Calculated properties

| Crystal | Space group | Functional | Result |
|---|---|---|---|
| Mg-Ag-Cu compound MgAgCu2 | #119 | PET-OMAD-S (machine-learned potential) | unit-cell volume 113.5 Å³; number of formula units Z 2 |
| body-centered cubic titanium | - | GFN1-xTB (tight binding) | volume of the conventional unit cell 35.46 Å³; number of atoms in the cell 2 |
| MgZn3O4 | Pc | rigid-ion Morse (force field) | volume of the unit cell 187.8 Å³; number of formula units Z 2 |
| mercury uranium oxide Hg2UO4 | #10 | r²SCAN+rVV10 | cell volume V (7 atoms) 122.4 Å³ |
| Pr2CuSn4 | Pnma | r2SCAN | cell volume (28 atoms) 725.2 Å³ |
| palladium cobaltate delafossite | - | HSE06 | unit cell volume (hexagonal axes, Z = 3) 121.8 Å³ |
| Fe2Al9Si4O24 | #12 | r²SCAN+U | conventional cell volume 731.6 Å³; number of formula units Z 2; volume per atom 9.380 Å³ |
| barium magnesium oxide Ba2MgO3 | #164 | WC | volume of the unit cell 100.7 Å³; number of formula units Z 1 |
| gallium aluminum phosphide Ga3Al2P5 | #5 | HSE06 | unit cell volume 409.2 Å³; number of formula units Z 2; volume per atom 20.46 Å³ |
| tantalum niobium carbide TaNb3C5 | #8 | PET-OMat-S (machine-learned potential) | cell volume V (Z = 2) 220.2 Å³ |
| magnesium oxide | #136 | WC | cell volume V 101.7 Å³; number of formula units Z 4 |
| ordered MoAs0.5P0.5 | #26 | WC | unit cell volume (8 atoms) 121.3 Å³ |